Simulation summary

crystal  symmetry  system  method  bulk modulus B [GPa]
Au3Pd  I4/mmm  on the lattice of Au3Cu  HSE06 hybrid DFT  184
C12H9Ag3As2N2O12  #2  -  r2SCAN+rVV10  27
Fe3ScSi2  #191  -  r2SCAN meta-GGA  151
InPd5Sb  #123  -  r2SCAN meta-GGA  149
VTiSe4  #10  -  r2SCAN+rVV10  38
Au3Cu2  #139  -  r2SCAN meta-GGA  155
thallium chlorate  #160  -  r2SCAN meta-GGA  24
Cd4SSe2Te  #115  -  PBEsol+D3(BJ)-ATM  56